La8Rh5Ag in I-4, Zr dopant on a La site (next to 1 Ag and 2 Rh), 1 in 16 by PBEsol -> D(E) averaged from about 0.4 eV below to about 0.4 eV above E_F 0.717 states/eV per atom
Ti4Pt3Cu4 in Immm by r2SCAN -> ρλ figure of merit along the worst transport axis 161 ×10⁻¹⁶ Ω m²
C9H7N7 in Pc by r²SCAN+rVV10 -> mean atoms-in-molecules (AIM) basin volume for C 9.4 Å^3, mean atoms-in-molecules (AIM) basin volume for H 5.0 Å^3, mean atoms-in-molecules (AIM) basin volume for N 13.6 Å^3
Ba3Y2F12 in P4/mbm, (211) surface by r2SCAN -> E_surf 0.6 J m⁻²
AlAs/In0.375Al0.4375Ga0.1875P on a (001) GaAs substrate by HSE06 + spin-orbit coupling -> VBO (first layer − the second layer) 0.139 eV, computed bandgap of the first layer 1.971 eV, computed bandgap of the second layer 2.107 eV
SrAu2S2 in I41/amd, Sr-on-Au antisite defect, in the growth that favours it most by r²SCAN+rVV10 with HSE06 band edges -> midgap formation energy 1.54 eV
TaPtSi in Pnma by PBEsol -> D(E) averaged from about 0.4 eV below to about 0.4 eV above E_F 0.521 states/eV per atom
Ba2Ga2SiO7 in P21 by r2SCAN -> static dielectric constant ε_0 9
Cd5PbS3Se3 in P3m1, on the lattice of Cd5HgS3Se3 by PBEsol+D3(BJ) -> average electron effective mass 0.20 m_0
W3Se4S2 in P-6m2 by r²SCAN+rVV10 and r²SCAN -> position of the strongest infrared absorption band 251 cm-1, I_IR of the strongest band 56.1 km/mol, total infrared intensity 68.8 km/mol, frequency of the highest polar LO mode 426 cm-1
SnSi7C3Ge5 in R3m, +2.25% shear strain between [1-100] and [11-20] by r2SCAN -> D(E) averaged from about 0.4 eV below to about 0.4 eV above E_F 0.088 states/eV per atom, strain energy 1.717 meV per atom, shearing stress 1.319 GPa
Y6Ni2S in P21/c by r2SCAN -> ρλ figure of merit along the worst transport axis 38.5 ×10⁻¹⁶ Ω m², current spin polarisation P -17 %
Pb3Ge5 in Amm2 by PET-OMat-S (machine-learned potential) (remark: doubtful: it relaxed to a cell whose proportions differ from the given one's by over 8%) -> G_VRH 8.76 GPa, E_VRH 24.46 GPa, Voigt-Reuss-Hill Poisson ratio ν_VRH 0.396, longitudinal sound speed in the polycrystalline material 2.767 km/s, isotropic aggregate V_S 1.150 km/s, Debye temperature (elastic) 123.5 K
KRhSeS in R3m by r2SCAN -> average electron effective mass 0.44 m_0
C24H20N4 in I-42m by r²SCAN+rVV10 -> average electron effective mass 9.30 m_0
Sc5InGa6 in Immm by r2SCAN -> magnetic moment 0.0 μB/atom